DFT results

compound  symmetry  system  functional  remark  result
rhombohedral K4MnBr6  No. 167  -  r2SCAN+U+rVV10  -  electron density of states mass 0.39 m_e; effective density of conduction states at 300 K 6.2e+18 per cm³; distance to the next conduction band of its spin 0.18 eV; hole mass 3.7 m_e; hole density of states mass 6.9 m_e; effective density of valence states at 300 K 4.5e+20 per cm³
vertical In2Se3-oct/PtSe2 heterostructure of monolayers  -  -  r2SCAN+rVV10 with HSE06 band edges  this method failed a lab check: barrier for holes  hole barrier from the lower sheet into the upper 0.941 eV
Am(NO3)(SO4)·3H2O  P21/m  -  r2SCAN+rVV10  -  site moments (Am) 5.50 μB
triclinic C9H7As3  No. 2  -  r2SCAN meta-GGA  -  hole mass (harmonic mean over directions) 1.726 m_e
rhombohedral Sr3Bi2Se6  No. 166  at 300 kelvin  r2SCAN+rVV10  -  lattice thermal conductivity 1.9 W/(m K); isotopically pure lattice thermal conductivity 1.9 W/(m K); lattice thermal conductivity in 100 nm grains 1.5 W/(m K); lattice thermal diffusivity 1.4 mm²/s; isochoric heat capacity 1.35 MJ/(m³ K); heat capacity weighted anharmonic linewidth percent of frequency 2.2
orthorhombic Cu2ZnIn2S5  No. 20  -  r2SCAN meta-GGA  -  density 4.64 g/cm³; energy above competing phases 3 meV/atom; cohesive energy 3.58 eV/atom
Sr2AgSn5  I4mm  neutral Sn vacancy (8-fold site), 32-atom cell  HSE06 hybrid DFT  -  density of states within about 0.4 eV of the Fermi level 0.352 states/eV per atom
Zn0.3125Cd0.6875Se/Zn0.4375Mg0.5625S0.375Se0.625 on InP(001)  -  -  HSE06 + SOC  -  electron barrier from the first layer into the second 0.881 eV; hole barrier from the first layer into the second 0.540 eV; calculated first layer's gap 1.56 eV; calculated second layer's gap 2.98 eV
monoclinic TlMgPS4  No. 11  -  r2SCAN meta-GGA  -  field gradient Vzz (P) -0.67 ×10²¹ V/m²; field gradient's asymmetry (P) 0.42
ErZnAl  P63/mmc  -  r2SCAN meta-GGA  -  states at the Fermi level 0.60 per eV per atom
Mn4Al3  C2/m  -  r2SCAN meta-GGA  -  volume 14 Å³/atom
triclinic TiGeSe4O12  No. 2  -  r2SCAN meta-GGA  doubtful  electron effective mass 3.30 m_e
Si  -  substitutional selenium impurity neighboring a fluorine interstitial defect  HSE06 hybrid DFT  -  binding energy (positive if they attract) (Fermi level at the valence band's top) 0.13 eV; binding energy (positive if they attract) (Fermi level at mid-gap) 1.24 eV; binding energy (positive if they attract) (Fermi level at the conduction band's bottom) 0.95 eV; binding energy (positive if they attract) (between neutral defects) 1.63 eV
Be in place of Ge or Si at the interface of Ge on Si(110)  -  1.59×10¹⁴ per cm²  r2SCAN meta-GGA  -  segregation energy (from the interior of Si) -1.14 eV; segregation energy (from the interior of Ge) 0.17 eV; partition energy (inside Ge less inside Si) -1.31 eV
La2O2(SeO4)  C2/c  -  r2SCAN meta-GGA  -  static dielectric constant 15
Sr2Pd4PtSb3  P-4m2  -  r2SCAN meta-GGA  -  permittivity at 633 nm (ε1) -6.5; permittivity at 633 nm (ε2) 15